Calculated properties

| Crystal | Symmetry | Theory | Cell volume (Z = 1) [Å³] |
|---|---|---|---|
| Zr7La8SrN16 | P-1 | r²SCAN | 481.6 |